First-principles data

GFN1-xTB (tight binding) predicts that 4H-silicon carbide (P6$_3$mc) (started as P63mc (form 2)) has an E − E(R3m) of 4.20 meV/atom. r²SCAN predicts that Pt$_3$Hf$_2$Mg$_2$ (R$\bar{3}$m) has a plasma energy ħω_p of 2.83 eV, a root-mean-square Fermi velocity of 4.23 ×10⁵ m/s, a product of electrical resistivity ρ and carrier mean free path λ of 28.2 ×10⁻¹⁶ Ω m², a smallest principal plasma frequency of 2.34 eV, a ħω_p (max) of 3.05 eV and a ρ$_{0λ}$ along the best axis of 25.0 ×10⁻¹⁶ Ω m².